DFT results

Within MACE-MPA-0 (machine-learned potential), MgAc2O4 (I4/mmm) is found to have a cell volume V of 208.4 Å³, a number of formula units Z of 2 and a volume per atom of 14.89 Å³.

Within LDA, Mg2PbZnTe4 (Pm) is found to have a cell volume (Z = 1) of 252.2 Å³.

Within r2SCAN, tetragonal Sc3Ir2Sn (P4/mmm) is found to have a unit-cell volume of 112.8 Å³ and a number of formula units Z of 1.

SnO2 (P3221) was studied in revPBE, where its volume of the conventional unit cell equals 176.0 Å³ and its number of formula units Z equals 3.

Within Stillinger-Weber (force field), rhombohedral ordered Cd0.5Zn0.5S0.75Se0.25 (R3m) is found to have a volume of the conventional unit cell (hexagonal axes) of 1094 Å³ and a number of atoms in the cell of 48.

Within PET-OMAD-S (machine-learned potential), tetragonal LaPd2Sb2 (P4/nmm) (remark: doubtful: it relaxed to a cell whose proportions differ from the given one's by over 8%) is found to have a unit cell volume (10 atoms) of 222.7 Å³.

Within PET-OMat-S (machine-learned potential), trigonal Zn2SSe (P3m1) is found to have a volume of the conventional unit cell of 175.2 Å³ and a number of formula units Z of 2.

Hg2AuCu (P4/mmm) was studied in PBEsol, where its unit-cell volume (4 atoms) equals 69.84 Å³.

hexagonal K3W2Cl9 (potassium nonachloroditungstate(III)) (P63/m) was studied in r2SCAN, where its volume of the unit cell equals 732.5 Å³ and its number of formula units Z equals 2.

Within r2SCAN, orthorhombic Be12Sb4O21 (Cmc21) is found to have a unit-cell volume of 1366 Å³ and a number of atoms in the cell of 148.

Within r2SCAN, monoclinic Sr2CuF8 (C2/m) is found to have a unit cell volume (22 atoms) of 325.1 Å³.

Ba2Pd (I4/mmm) was studied in r2SCAN, where its unit cell volume equals 241.6 Å³ and its number of atoms in the cell equals 6.